DFT results

At the DFT (LDA) level, MgZn$_{2}$O$_{3}$ (C2/m) shows a unit cell volume (24 atoms) of 225.8 Å³.
According to DFT (r2SCAN), LaAgZn$_{2}$ (Fm$\bar{3}$m) has a unit cell volume (Z = 4) of 330.8 Å³.
According to DFT (PBEsol), Nb$_{3}$RuCN$_{2}$ (Immm) has a unit cell volume (Z = 2) of 160.5 Å³.
According to r2SCAN+SOC, TiZrCu$_{2}$ (P4mm) has a unit cell volume of 62.82 Å³, a number of formula units Z of 1 and a volume per atom of 15.70 Å³.
According to r2SCAN+D3(BJ), TiSb$_{4}$ (Ibam) has a unit cell volume of 493.3 Å³ and a number of formula units Z of 4.
At the r2SCAN+D3(BJ) level, KRbAl2O4 (I-4) shows a unit cell volume of 235.9 Å³, a number of formula units Z of 2 and a volume per atom of 14.74 Å³.
According to TM, Hf2AlC MAX phase (P63/mmc) has a unit cell volume (8 atoms) of 130.2 Å³.
At the DFT (r2SCAN) level, Sc$_{8}$Ru$_{2}$Ag (Imm2) shows a unit cell volume of 456.5 Å³, a number of atoms in the cell of 22 and a volume per atom of 20.75 Å³.